crystal, space group, system, theory, remark, result
FeVF6, "R-3, No. 148", -, r²SCAN+U, without LO-TO splitting, top zone-centre optical mode 601 1/cm
KCrSnO4, "Pm, No. 6", -, r²SCAN+U, -, occupation n_3p per K atom 6.0; mean energy of the filled potassium 3p states measured from the valence band edge -12.54 eV; occupation n_3d per Cr atom 4.1; mean energy of the filled chromium 3d states measured from the valence band edge -1.78 eV; occupation n_5s per Sn atom 0.7; mean energy of the filled tin 5s states measured from the valence band edge -6.54 eV
MoAu3, "R-3m, No. 166", using the MoPd3 cell parameters, r²SCAN, -, lowest Γ-point phonon frequency excluding acoustic modes (imaginary reported as negative) 60.17 1/cm
La6RhO12, "R-3, No. 148", 600 K, r²SCAN, -, wavenumber below which vibrational modes carry 50% of the heat current 45 1/cm; wavenumber below which vibrational modes carry 90% of the heat current 129 1/cm
Pu3TeCl7, "P3m1, No. 156", -, r²SCAN+rVV10 shifted to the HSE06 gap, -, ordinary-ray index of refraction at a wavelength of 589 nm 2.03; refractive index n_c at 589 nm 1.82
K2NdAcO4, "P2/m, No. 10", -, r²SCAN, -, m*_DOS (electrons) 1.0 m_e; effective density of states in the conduction band at 300 K 2.7e+19 per cm³; energy offset of the second conduction band from the first 0.05 eV; hole effective mass 1.4 m_e; effective hole mass for density of states calculations 1.7 m_e; effective density of states in the valence band at 300 K 5.3e+19 per cm³
Ca2HfSe4, "P2_1/m, No. 11", -, HSE, -, average distance from the Ca site to its first coordination shell 3.171 angstrom
baddeleyite-type TiO2, P21/c, at 300 K, r²SCAN, -, upper cut-off frequency enclosing 50% of the integrated spectral thermal conductivity κ(ω) for 100 nm grains 153 1/cm; upper cut-off frequency enclosing 90% of the integrated spectral thermal conductivity κ(ω) for 100 nm grains 375 1/cm
anhydrous magnesium perchlorate (Mg(ClO4)2), "P2_1/c, No. 14", -, r²SCAN, -, vibrational Helmholtz energy A_vib at 50 K 95 meV atom⁻¹; vibrational Helmholtz energy A_vib at 100 K 93 meV atom⁻¹; vibrational Helmholtz energy A_vib at 200 K 84 meV atom⁻¹; vibrational Helmholtz energy A_vib at 298 K 68 meV atom⁻¹; vibrational Helmholtz energy A_vib at 600 K -11 meV atom⁻¹; vibrational Helmholtz energy A_vib at 1000 K -165 meV atom⁻¹
CaLaSi2, "Cmcm, No. 63", -, r²SCAN, -, K_0 57 GPa
Zr3Fe8Zn, "R3m, No. 160", -, r²SCAN, "metallic, and in good metals electrons carry most of the heat", "Pugh ratio (K/G) 1.92; compressional wave velocity 5.37 km s⁻¹; speed of sound (transverse waves) 2.98 km s⁻¹; average speed of sound 3.32 km s⁻¹; T_D 407 K; κ_L,min 1.1 W m⁻¹ K⁻¹"
LiNbIrTl, "F-43m, No. 216", -, PET-MAD-S 1.6+D3(BJ) (machine-learned potential), -, average volume per atom 16.1 Å^3/atom